Within r²SCAN, YHfPd₄Al₂ in P6̄m2 is found to have a shear modulus of 44.5 GPa, a Young's modulus of 120 GPa, a Poisson ratio of 0.35, a density of 8.72 g/cm³, a hydrostatic bulk modulus of 132 GPa and a universal anisotropy index of 0.06.

Within GGA-PBEsol, LiYMgWN₄ in Pc is found to have a shear modulus of 39 GPa and a Young's modulus of 103 GPa.

Within r²SCAN, La₂Rh₄Sn₃Bi in P4̄m2 is found to have a shear modulus of 25.5 GPa, a Young's modulus of 71.3 GPa, a Poisson ratio of 0.40, a density of 9.35 g/cm³, a hydrostatic bulk modulus of 115 GPa and a universal anisotropy index of 0.51.

Within r²SCAN+U, SrCaCrF₇ in Pnma is found to have a shear modulus of 27.8 GPa, a Young's modulus of 73.4 GPa, a Poisson ratio of 0.32, a density of 3.64 g/cm³, a hydrostatic bulk modulus of 68.1 GPa and a universal anisotropy index of 1.7.